Calculated properties

When monoclinic ZnAgSrF6 in C2/c is calculated with DFT (r2SCAN), the modulus of rigidity (G) is 19.6 GPa, the Young's modulus of elasticity is 53.2 GPa, the Poisson's ratio is 0.36, the density is 4.51 g/cm³, the bulk modulus B is 60.8 GPa and the universal anisotropy is 1.7.
We ran DFT (r2SCAN) on cubic Cu4HfMg in F-43m and found that its modulus of rigidity (G) is 66.0 GPa, its Young's modulus of elasticity is 170 GPa, its Poisson's ratio is 0.29, its density is 8.96 g/cm³, its bulk modulus B is 133 GPa and its universal anisotropy is 0.21.
We ran DFT (r2SCAN) on rhombohedral ZnCu2PdSc4 in R-3m and found that its modulus of rigidity (G) is 44.8 GPa, its Young's modulus of elasticity is 116 GPa, its Poisson's ratio is 0.30, its density is 5.65 g/cm³, its bulk modulus B is 97.3 GPa and its universal anisotropy is 0.30.
We ran DFT (r2SCAN) on orthorhombic Mn4Ti3Si4 in Immm and found that its modulus of rigidity (G) is 90.5 GPa, its Young's modulus of elasticity is 224 GPa, its Poisson's ratio is 0.24, its density is 5.22 g/cm³, its bulk modulus B is 141 GPa and its universal anisotropy is 0.42.